Ir1 S1 Sb1 (space group Pbca) by r2SCAN -> computed smallest direct gap 1.51 eV, computed E_g^SOC 1.43 eV
C12H9NO3 (space group P-1) by HSE06 -> computed smallest direct gap 2.48 eV, computed E_g^SOC 2.48 eV
Ca2 Cs3 F9 Sr1 (space group P-3m1) by HSE06 -> computed smallest direct gap 8.97 eV, computed E_g^SOC 8.93 eV
H8 N2 S5 (space group P21/c) by HSE06 -> computed smallest direct gap 3.17 eV, computed E_g^SOC 3.16 eV
Bi1 K3 O6 Sr2 (space group C2/m) by HSE06 -> computed smallest direct gap 3.12 eV, computed E_g^SOC 3.13 eV, computed direct gap E_g,dir with spin-orbit coupling included 3.15 eV
F6 Gd1 K3 (space group P21/c) by HSEsol -> computed smallest direct gap 8.27 eV
Ir2 Mn1 Na2 S6 (space group C2/m) by HSE06 -> computed smallest direct gap 1.04 eV, computed E_g^SOC 0.85 eV
calcite-type CrBO3 by HSE06 -> computed smallest direct gap 4.63 eV, theoretical density 4.27 g cm⁻³, ΔE vs. competing phases -30 meV/atom
Zn3Mn3(AsO4)4 (space group P21/c) by HSE06 -> computed smallest direct gap 3.19 eV
Cs2 Ga1 Na1 P2 (space group Ibam) by HSE06 -> computed smallest direct gap 2.21 eV, computed E_g^SOC 2.15 eV
Fe1 La2 Ra1 S5 (space group I4/mcm) by r2SCAN -> computed smallest direct gap 0.21 eV, computed E_g^SOC 0.21 eV
hexagonal YGaO3 (space group P63cm) by HSE06 -> computed smallest direct gap 4.82 eV